Crystal, Symmetry, Functional, Interband ε2 (0.5 eV), Interband ε2 (0.75 eV), Interband ε2 (1 eV), Interband ε2 (1.25 eV), Interband ε2 (1.5 eV), Interband ε2 (2 eV)
wurtzite HgSe, P63mc, r²SCAN+rVV10, 4.4, 4.0, 3.8, 3.6, 3.6, 4.3